Computed values

crystal  symmetry  theory  unit cell volume [Å³]  number of formula units Z
K3AuGe4  Pmmn  r2SCAN meta-GGA  486.6  2